Calculated properties

We ran DFT-r2SCAN on TlAsOF4 (P2_1/c) and found that its energy above the convex hull is 0.0 meV per atom, its cohesive energy is 3.70 eV per atom, its calculated density is 5.65 g/cm^3 and its formation energy per atom including spin-orbit coupling is -2.054 eV per atom. We ran r²SCAN+rVV10 on the barium bismuth uranium sulfide BaBi2US6 (R-3) and found that its energy above the convex hull is 132 meV per atom, its cohesive energy is 4.35 eV per atom, its calculated density is 5.21 g/cm^3 and its formation energy per atom including spin-orbit coupling is -1.112 eV per atom. When the rubidium manganese plutonium iodide RbMn2PuI8 (P-3) is calculated with r²SCAN+U, the energy above the convex hull is 60 meV per atom and the calculated density is 4.51 g/cm^3. We ran DFT-r2SCAN on Cm(IO3)3 (P2_1/c) and found that its energy above the convex hull is 7 meV per atom, its cohesive energy is 3.55 eV per atom, its calculated density is 6.16 g/cm^3, its M_tot is 0.00 μB per formula unit and its formation energy per atom including spin-orbit coupling is -0.978 eV per atom. When Sc4O4Se3 (Amm2) is calculated with DFT-r2SCAN, the energy above the convex hull is 49 meV per atom, the cohesive energy is 6.07 eV per atom and the calculated density is 4.75 g/cm^3. We ran r²SCAN+rVV10 on the rubidium cerium bismuth sulfide Rb3CeBi3S8 (R-3m) and found that its energy above the convex hull is 18 meV per atom, its cohesive energy is 3.75 eV per atom, its calculated density is 4.72 g/cm^3 and its formation energy per atom including spin-orbit coupling is -1.077 eV per atom. We ran DFT-r2SCAN on the lead europium fluoride PbEuF7 (P2_1) and found that its energy above the convex hull is 6 meV per atom, its cohesive energy is 4.16 eV per atom, its calculated density is 5.60 g/cm^3 and its formation energy per atom including spin-orbit coupling is -2.901 eV per atom. When the sodium lithium zinc hydride NaLiZnH4 (Cmcm) is calculated with DFT-r2SCAN, the energy above the convex hull is 22 meV per atom, the cohesive energy is 2.16 eV per atom and the calculated density is 2.06 g/cm^3.